Simulation summary

Calculations on LaCu4Si2 (Cmmm) with r2SCAN yield a DOS at E_F of 0.29 per eV per atom.
Calculations on YFeAl3 (Pnma) with r2SCAN yield a DOS at E_F of 0.37 per eV per atom.
With r2SCAN, we obtain for Zr4Mn7Ge6 (Im-3m) a DOS at E_F of 0.57 per eV per atom.
With r2SCAN, we obtain for LaMg10Ag2 (Fmmm) a DOS at E_F of 0.49 per eV per atom.
With r2SCAN, we obtain for Cu6Zn3Al (P21/m) a DOS at E_F of 0.26 per eV per atom.
Calculations on ScPd6Tl (P4/mmm) with r2SCAN yield a DOS at E_F of 0.55 per eV per atom.
With r2SCAN, we obtain for ScMgHfAg (P4mm) a DOS at E_F of 0.74 per eV per atom.
Calculations on Ba3ZnO (Pm-3m) with r2SCAN+rVV10 yield a DOS at E_F of 0.53 per eV per atom.
Calculations on La3Rh2Ga3 (P-62m) with r2SCAN yield a DOS at E_F of 0.82 per eV per atom.
With r2SCAN+rVV10, we obtain for CaGaBi2 (P4/mmm) a DOS at E_F of 0.36 per eV per atom.
With r2SCAN, we obtain for HfPt9In2 (P4/mmm) a DOS at E_F of 0.58 per eV per atom.
Calculations on K3U2TiS6 (C2/m) with r2SCAN yield a DOS at E_F of 0.26 per eV per atom.
Calculations on TiNiRhPt (Pmmm) with r2SCAN yield a DOS at E_F of 0.36 per eV per atom.
Calculations on InGa14Al (Amm2) with r2SCAN yield a DOS at E_F of 0.35 per eV per atom.
With r2SCAN+rVV10, we obtain for Ba6AuAs2N (P21/c) a DOS at E_F of 0.21 per eV per atom.
With r2SCAN, we obtain for V2Au3 (P4/nmm) a DOS at E_F of 0.50 per eV per atom.
With r2SCAN+rVV10, we obtain for La2FeC (Immm) a DOS at E_F of 0.56 per eV per atom.
With r2SCAN, we obtain for ScHfNiSi2 (C2/m) a DOS at E_F of 0.40 per eV per atom.
With r2SCAN, we obtain for ScPd8Bi2 (C2/m) a DOS at E_F of 0.44 per eV per atom.
With r2SCAN, we obtain for Zr2TiAs2 (P4/mbm) a DOS at E_F of 0.36 per eV per atom.
Calculations on Ta5Se2 (I4/mmm) with r2SCAN+rVV10 yield a DOS at E_F of 0.59 per eV per atom.
With r2SCAN, we obtain for WPd12 (Im-3) a DOS at E_F of 0.76 per eV per atom.
Calculations on Ni3P (Pnma) with r2SCAN yield a DOS at E_F of 0.56 per eV per atom.
With r2SCAN, we obtain for Ba2Mg15Zn2 (R-3m) a DOS at E_F of 0.48 per eV per atom.
With r2SCAN+U, we obtain for CuRhTeO6 (C2/c) a DOS at E_F of 0.33 per eV per atom.
With r2SCAN, we obtain for Mn2Co4GaAl (P4/mmm) a DOS at E_F of 0.52 per eV per atom.
With r2SCAN, we obtain for Lu4Ir7Ge6 (Im-3m) a DOS at E_F of 0.29 per eV per atom.
With r2SCAN, we obtain for LaAg2Sn (P63/mmc) a DOS at E_F of 0.81 per eV per atom.
With r2SCAN+U, we obtain for Sr4CaYCu4Co2O14 (C2/m) a DOS at E_F of 0.23 per eV per atom.
Calculations on Sc3RhGa5 (P-62m) with r2SCAN yield a DOS at E_F of 0.28 per eV per atom.
Calculations on Yb4O4Se3 (C2/m) with r2SCAN yield a DOS at E_F of 1.16 per eV per atom.
Calculations on Y2Pd5Au (I4/mmm) with r2SCAN yield a DOS at E_F of 0.18 per eV per atom.